Computed values

1. 2H-WSe2 (P63/mmc): r2SCAN+rVV10 cell volume V 124.6 Å³, number of atoms in the cell 6
2. vacancy-ordered double perovskite rubidium chloroplatinate (Fm-3m): PET-OMAD-S (machine-learned potential) cell volume V (36 atoms) 973.9 Å³, volume per atom 27.05 Å³
3. monoclinic Ge2 Ni3 Ru1 Si2 (Pm): PBE cell volume V (8 atoms) 106.9 Å³
4. tetragonal VMn2Sn intermetallic (P4/mmm): r²SCAN (remark: doubtful) cell volume V 65.44 Å³, number of atoms in the cell 4, volume per atom 16.36 Å³
5. cubic Ge1 Ru2 Si1 (Fm-3m): r²SCAN cell volume V 208.0 Å³, number of formula units Z 4, volume per atom 13.00 Å³
6. monoclinic S1 Sn3 Te2 (Cm): HISS cell volume V 365.8 Å³, number of formula units Z 2
7. trigonal zirconium titanium tungsten nitride (ZrTiWN3) (P3m1): PET-MAD-S 1.6 (machine-learned potential) (remark: doubtful: it relaxed to a cell whose proportions differ from the given one's by over 8%) cell volume V (Z = 1) 63.79 Å³
8. tetragonal As1 Cu1 Na2 Se4 (I-42m): MACE-MPA-0 (machine-learned potential) cell volume V (Z = 2) 441.6 Å³
9. hexagonal magnesium gallium nitride (MgGa2N2) (P63/mmc): r²SCAN cell volume V 115.9 Å³, number of atoms in the cell 10
10. TiNb3S6 (Cmc21): PBEsol cell volume V 697.2 Å³, number of formula units Z 4, volume per atom 17.43 Å³
11. rhombohedral calcium lanthanum iridium oxide (CaLa2IrO6) (R-3): r²SCAN cell volume V (hexagonal axes, 30 atoms) 412.3 Å³
12. rhombohedral Co3Cu3Sn2 intermetallic (R-3m): MACE-MPA-0 (machine-learned potential) cell volume V (hexagonal axes) 322.9 Å³, number of formula units Z 3
13. hexagonal TaMoCo6 intermetallic (P-6m2): r²SCAN cell volume V (Z = 1) 91.30 Å³, volume per atom 11.41 Å³
14. orthorhombic Ca4Pd4AlCd intermetallic (Pmmm): r²SCAN cell volume V (Z = 1) 223.3 Å³
15. trigonal Al1 As1 In3 Sb3 (P3m1): PET-OMAD-S (machine-learned potential) cell volume V 252.4 Å³, number of formula units Z 1
16. Nd2Ni3IrP4 (P-4m2): r²SCAN cell volume V 153.0 Å³, number of formula units Z 1
17. TaTiC2 (P-6m2): PET-MAD-S 1.6 (machine-learned potential) cell volume V 139.7 Å³, number of formula units Z 3
18. orthorhombic C1 Ge4 Si1 Sn2 (Fmm2): WC cell volume V 698.5 Å³, number of formula units Z 4, volume per atom 21.83 Å³
19. tetragonal cadmium tin sulfide (CdSnS2) (P4mm): rev-vdW-DF2 cell volume V 97.73 Å³, number of atoms in the cell 4
20. rock-salt yttrium monoantimonide: PBE cell volume V 237.6 Å³, number of formula units Z 4, volume per atom 29.70 Å³
21. Pb2TiO(AsO4)2 (C2/c): r²SCAN cell volume V 747.6 Å³, number of atoms in the cell 56
22. tetragonal PtBe12 intermetallic (I4/mmm): r²SCAN cell volume V (26 atoms) 218.4 Å³, volume per atom 8.400 Å³
23. RhCu (R-3m): MACE-MPA-0 (machine-learned potential) cell volume V (hexagonal axes, Z = 3) 80.00 Å³
24. rhombohedral zinc tin nitride (ZnSnN2) (R-3m): PBEsol cell volume V (hexagonal axes, Z = 3) 133.9 Å³, volume per atom 11.15 Å³
25. monoclinic sodium copper silver chloride (Na2CuAg3Cl6) (C2): r²SCAN cell volume V (Z = 2) 617.5 Å³
26. trigonal lanthanum yttrium platinum silicide (LaYPt2Si2) (P-3m1): r²SCAN cell volume V 127.0 Å³, number of atoms in the cell 6
27. tetragonal Ni2Pd3Cu intermetallic (P4mm): r²SCAN cell volume V (Z = 1) 77.88 Å³
28. orthorhombic ordered In0.5Al0.5P0.5Sb0.5 (P2221): mBEEF cell volume V (8 atoms) 217.3 Å³
29. rhombohedral Cs2 N2 Te1 (R-3m): WC cell volume V (hexagonal axes, 15 atoms) 516.8 Å³
30. hexagonal potassium barium arsenide (KBaAs) (P-62m): SevenNet-0 (machine-learned potential) cell volume V (Z = 3) 329.0 Å³
31. tetragonal Fe8Pt intermetallic (I4/mmm): r²SCAN cell volume V 220.0 Å³, number of formula units Z 2, volume per atom 12.22 Å³
32. trigonal RhAl2Ni intermetallic (P3m1): PBE cell volume V (4 atoms) 55.76 Å³, volume per atom 13.94 Å³